DFT results

formula	space group	lab value	method	remark	formation enthalpy [eV atom⁻¹]
RbAgPdCl6	P312	-	r2SCAN+rVV10	-	-0.99
SrCuSb (strontium copper antimonide)	I4_1md, #109	-	r2SCAN+rVV10	-	-0.77
Hf3ZrSi4 (hafnium zirconium silicide)	Pm, #6	-	r²SCAN	-	-0.89
ErSiS	P3m1, #156	-	r²SCAN	-	-1.41
Sn2HfS5Se	Cm, #8	-	rev-vdW-DF2	-	-0.84
Ba2MgZn3	Cmcm	-	r²SCAN	-	-0.15
La3Al4Ge2 (lanthanum aluminum germanide)	C2/m, #12	-	r²SCAN	-	-0.71
Sr3ZnIn2	P4/mmm	-	GGA-PBEsol	-	-0.35
HgVAsO6	P312	-	r²SCAN	-	-1.53
NaScW2O8 (sodium scandium tungsten oxide)	P2/c, #13	-	r²SCAN	-	-2.69
AcAg intermetallic	Pm-3m, #221	-	r²SCAN	-	-0.27
Ra2MgMoO6	Fm-3m	-	r²SCAN	-	-2.79
copper dinitrate (Cu(NO3)2)	P-1, #2	Cu(NO3)2 (phase not stated): formation enthalpy = -73.4 kcal/mol (298 K)	r2SCAN+U+rVV10	-	-0.45
Lu6WO12 (lutetium tungsten oxide)	R-3, #148	-	BLYP	doubtful: it includes the strain energy of another functional's geometry	-3.45
KNa2SbSe3	P213	-	r2SCAN+rVV10	-	-1.06
Ba2Cu4Zn3Ga intermetallic	P-4m2, #115	-	mBEEF	doubtful: it includes the strain energy of another functional's geometry	-0.15